{"compound": "Pt3Fe", "space_group": "P4/mmm", "method": "PBEsol", "net magnetisation per formula unit [μ_B]": 0.00}
{"compound": "KCuB3Se", "space_group": "I4/mmm", "method": "r2SCAN", "magnetic moment [μB/formula unit]": 0.00}
{"compound": "GdYCo4B4", "space_group": "P4/mmm", "method": "r2SCAN", "remark": "the magnetic order is undecided", "total spin moment [μB/formula unit]": 0.00}
{"compound": "CrRuAs2", "space_group": "Pmn2_1", "method": "r2SCAN", "net moment per formula unit [μB]": 2.73}
{"compound": "Sr2Mg(CO3)3", "space_group": "P31c", "method": "r2SCAN", "net moment per formula unit [μB]": 0.00}
{"compound": "KCrO2", "space_group": "C2/m", "method": "r2SCAN", "net magnetic moment [μB per formula unit]": 0.00}
{"compound": "Ca3FeO", "space_group": "Pm-3m", "method": "LDA (VWN)", "remark": "another spin order may be lower", "net magnetic moment [μB per formula unit]": 2.44}
{"compound": "Ba3CrHf2O9", "space_group": "C2/m", "method": "r²SCAN+U", "magnetic moment [μB/formula unit]": 0.00}
{"compound": "Fe2Cr3S8", "space_group": "R3m", "method": "PBEsol", "remark": "doubtful; another spin order may be lower", "magnetic moment [μB/formula unit]": 2.14}
{"compound": "LiBe2BO4", "space_group": "Pmn2_1", "method": "HSE06", "total magnetic moment [μB/formula unit]": 0.00}
{"compound": "Y4B7C9", "space_group": "Pm", "method": "PBE", "total spin moment [μB per formula unit]": 0.00}
{"compound": "PtPdCoNi3", "space_group": "R3m", "method": "r²SCAN+rVV10", "remark": "another spin order may be lower", "magnetic moment [μB/formula unit]": 4.75}